First-principles data

Crystal & Space group & Functional & Remark & Electron effective mass [electron masses] \\
\hline
Ag3InP2O8 & C2/m & r²SCAN & - & 0.46 \\
BaPtTeO$_{6}$ & P312 & r²SCAN & - & 1.90 \\
TbUSe4 & C2/m & r2SCAN+rVV10 & - & 7.50 \\
C4H12I6O4Ta2 & P-1 & r2SCAN+D3(BJ) & doubtful & 6.06 \\
BaWTeO$_{5}$F$_{2}$ & P2$_{1}$/c & r²SCAN & - & 4.00 \\
cobalt(II) arsenate (Co$_{3}$(AsO$_{4}$)$_{2}$) & I$\bar{4}$ & r2SCAN+U & - & 0.40 \\
In$_{2}$HfO$_{5}$ & Pnma & r²SCAN & - & 0.28 \\
Cd$_{5}$MnBr$_{12}$ & C2/m & r2SCAN+U+rVV10 & - & 0.31 \\
LaBiOSe$_{2}$ & P4/nmm & r2SCAN+rVV10 & - & 0.19 \\
HgGa$_{4}$P$_{4}$Se & R3m & TM & - & 0.10 \\
BaSr2RhO5 & Immm & r²SCAN & - & 3.80 \\
Cs$_{2}$SrSnTe$_{4}$ & I$\bar{4}$2m & GGA-PBEsol & - & 0.40 \\
Rb$_{2}$SeI$_{2}$Cl$_{4}$ & I4/m & r2SCAN+rVV10 & - & 0.37 \\
TiO(SeO$_{4}$) & C2/c & r²SCAN & - & 4.80 \\
CuFe$_{2}$(P$_{2}$O$_{7}$)$_{2}$ & P2$_{1}$/c & r2SCAN+U & - & 19.00 \\
Ba3ZnN2O & P4/mmm & TASK & - & 0.55 \\